Calculated properties

[PBE0] alpha-alumina (space group R-3c), Ca on the Al site complexed with an Al vacancy defect (remark: Ca_Al–v_Al(+3) can rearrange into a lower defect; the host may rearrange around Ca_Al–v_Al(+3); Ca_Al–v_Al can rearrange into a lower defect; v_Al(+2) can rearrange into a lower defect; the host may rearrange around v_Al(+2); v_Al can rearrange into a lower defect): association energy for Ca_Al^• + v_Al^•• → (Ca_Al-v_Al)^••• (> 0 is attractive) = 0.89 eV